- CdSbS2Cl in Pnma, In on Cd's site: r2SCAN with HSE06 band edges number of unpaired spins in charge state +1 0.00, number of unpaired spins in charge state 0 1, number of unpaired spins in charge state -1 0.00
- PbSn₂Te₃ in #164: r2SCAN (remark: without LO-TO splitting) highest-frequency Γ mode without LO–TO splitting 131 cm⁻¹
- RaAg₂GeS₄ in #121: r2SCAN n(Ag 4d) per atom summed over filled states 9.9, centroid of the occupied Ag 4d PDOS (E_VBM = 0) -3.64 eV, n(Ge 4s) per atom summed over filled states 1.2, centroid of the occupied Ge 4s PDOS (E_VBM = 0) -10.89 eV, n(Ge 4p) per atom summed over filled states 2.2, n(S 3p) per atom summed over filled states 4.9
- ZrAu2Al in Fm-3m, Hf substituting for Zr, 1 in 8: r2SCAN electronic density of states near the Fermi level (within about 0.4 eV) 0.306 states/eV per atom
- Ti2VAlC in P4/mmm: r2SCAN average QTAIM charge of Ti 1.29 e, average QTAIM charge of V 0.77 e, average QTAIM charge of Al -1.04 e, average QTAIM charge of C -2.31 e
- Zr3TiNb2Ge4 in Amm2: PET-MAD-S 1.6 (machine-learned potential) Hill shear modulus 82.24 GPa, VRH Young's modulus 202.5 GPa, νH 0.231, polycrystalline longitudinal elastic wave velocity vl 5.647 km/s, transverse sound velocity vt of the polycrystalline aggregate 3.340 km/s, Debye characteristic temperature from elastic data 420.5 K
- LaCuTeSe in #14: r2SCAN+rVV10 n(La 5d) per atom summed over filled states 1.9, n(La 4f) per atom summed over filled states 0.2, centroid of the occupied La 4f PDOS (E_VBM = 0) -1.96 eV, n(Cu 3d) per atom summed over filled states 9.8, centroid of the occupied Cu 3d PDOS (E_VBM = 0) -2.47 eV, n(Te 5s) per atom summed over filled states 1.7
- CaRu₂Zn₂C in #123: r2SCAN atomic volume 15.2 A^3/atom